Simulation summary

When Li<sub>4</sub>Fe<sub>3</sub>SbP<sub>4</sub>O<sub>16</sub> (space group P1) is calculated with r²SCAN+U, the occupation n_3p per P atom is 1.1, the P 3p-band center vs. VBM (occupied states) is -6.96 eV, the occupation n_2p per O atom is 5.1 and the O 2p-band center vs. VBM (occupied states) is -4.71 eV.

We ran r²SCAN+rVV10 on a-Zr<sub>0.36</sub>Hf<sub>0.26</sub>Nb<sub>0.23</sub>Al<sub>0.15</sub>O<sub>x</sub> (remark: a learned potential made the glass) and found that its 300 K min. thermal conductivity (Cahill-Pohl) is 1.0 W m⁻¹ K⁻¹, its high-temperature k<sub>min</sub> from the Cahill model is 1.2 W m⁻¹ K⁻¹, its longitudinal sound speed c<sub>L</sub> is 5.50 km s⁻¹ and its shear wave velocity is 2.86 km s⁻¹.